According to MACE-MPA-0 (machine-learned potential), Cu5InTe (space group P4/mmm) has a lowest optical phonon at the zone centre (negative if imaginary) of 67.58 cm⁻¹. At the DFT-PBEsol level, In$_2$Ag$_2$Sb (space group P-3m1) shows a lowest optical phonon at the zone centre (negative if imaginary) of 56.52 cm⁻¹. At the DFT-PBEsol level, LiNa$_2$Sb (space group F-43m) shows a lowest optical phonon at the zone centre (negative if imaginary) of 108.0 cm⁻¹ and a birefringence (extraordinary less ordinary index) of 0.000. According to DFT-PBEsol, ordered InSb$_{0.6}$As$_{0.4}$ (space group C2) has a lowest optical phonon at the zone centre (negative if imaginary) of 48.43 cm⁻¹. At the DFT-PBEsol level, CaFe2O4-type In$_2$SrO$_4$ (biaxial ε$_∥$ = -0.8%, (001) plane) shows a lowest optical phonon at the zone centre (negative if imaginary) of 70.79 cm⁻¹, a mean electronic relative permittivity of 4.657 and a long-wavelength refractive index (mean over directions) of 2.158. According to DFT-r2SCAN, ZnAg$_2$SiO$_4$ (space group Pc) has a lowest optical phonon at the zone centre (negative if imaginary) of 39.94 cm⁻¹. At the DFT-r2SCAN level, Zn$_2$BeSTe$_2$ (space group P6$_3$mc) (biaxial ε$_∥$ = +1.5%, (11-20) plane) shows a lowest optical phonon at the zone centre (negative if imaginary) of 30.80 cm⁻¹. According to PET-OMat-S (machine-learned potential), Hg$_4$Mg$_2$Se$_5$Te (space group P3m1) has a lowest optical phonon at the zone centre (negative if imaginary) of 16.27 cm⁻¹. According to PET-MAD-S 1.6 (machine-learned potential), SnZn$_2$Te$_2$Se$_2$ (space group P2) (external pressure of 2 GPa) has a lowest optical phonon at the zone centre (negative if imaginary) of 54.19 cm⁻¹. At the PET-MAD-S 1.6 (machine-learned potential) level, Cu$_2$Mg$_2$Ba (space group I4/mmm) shows a lowest optical phonon at the zone centre (negative if imaginary) of 90.74 cm⁻¹. According to DFT-HSE06, Ta$_6$O (space group C2/m) (external pressure of 20 GPa) has a lowest optical phonon at the zone centre (negative if imaginary) of 109.0 cm⁻¹. According to r²SCAN+D3(BJ), 3R-MoS$_2$ (space group R3m) (ε_[1-100] = -2%, uniaxial) has a lowest optical phonon at the zone centre (negative if imaginary) of 290.0 cm⁻¹. At the DFT-r2SCAN level, Zn$_2$AuHf (space group F-43m) shows a lowest optical phonon at the zone centre (negative if imaginary) of 112.7 cm⁻¹. According to PET-OMat-S (machine-learned potential), AuRhCo$_2$Ba$_2$B$_4$ (space group C222) has a lowest optical phonon at the zone centre (negative if imaginary) of 78.14 cm⁻¹. At the DFT-PBEsol level, Ba2Cu2STeSe (space group Cm, No. 8) (under biaxial strain of +2% in the (001) plane) shows a lowest optical phonon at the zone centre (negative if imaginary) of 38.50 cm⁻¹. At the PET-OMat-S (machine-learned potential) level, Ga$_2$CuAgO$_4$ (space group P-6m2) (biaxial ε$_∥$ = -2.4%, (0001) plane) shows a lowest optical phonon at the zone centre (negative if imaginary) of 43.16 cm⁻¹. According to DFT-PBEsol, ordered HgS$_{0.75}$Se$_{0.25}$ (space group P3m1) has a lowest optical phonon at the zone centre (negative if imaginary) of 19.89 cm⁻¹, a mean lattice thermal conductivity at 300 K of 0.896 W/(m K) and a mean lattice thermal conductivity at 300 K with a single isotope of each element of 0.898 W/(m K). According to EAM (force field), TaCo2Al (space group Fm-3m) (-2.25% uniaxial strain along [110], other dimensions held) has a lowest optical phonon at the zone centre (negative if imaginary) of 185.3 cm⁻¹. At the SG4 level, GaZr$_2$Mg (space group P4/mmm) shows a lowest optical phonon at the zone centre (negative if imaginary) of 149.3 cm⁻¹. At the optB88-vdW level, WZrS$_3$Te (space group P3m1) shows a lowest optical phonon at the zone centre (negative if imaginary) of 20.07 cm⁻¹. According to DFT-PBEsol, PtZr$_2$H$_2$ (space group I4/mmm) has a lowest optical phonon at the zone centre (negative if imaginary) of 120.2 cm⁻¹. At the DFT-PBEsol level, InAl2P3 (space group Imm2) (at 2 GPa) shows a lowest optical phonon at the zone centre (negative if imaginary) of 84.95 cm⁻¹, a mean lattice thermal conductivity at 300 K of 28.69 W/(m K) and a mean lattice thermal conductivity at 300 K with a single isotope of each element of 28.74 W/(m K). At the DFT-HSE06 level, ordered AgBa$_{0.5}$Sr$_{0.5}$Sb (space group P-4m2) shows a lowest optical phonon at the zone centre (negative if imaginary) of -31.00 cm⁻¹. According to DFT-PBEsol, RhNb$_4$ (space group R-3m) has a lowest optical phonon at the zone centre (negative if imaginary) of 146.2 cm⁻¹, a resistivity from phonons at 300 K (in the basal plane) of 23.67 μΩ cm, a resistivity from phonons at 300 K (along c) of 21.42 μΩ cm, an electron-phonon coupling constant λ of 0.534 and an electrons' mean free path at 300 K of 4.526 nm.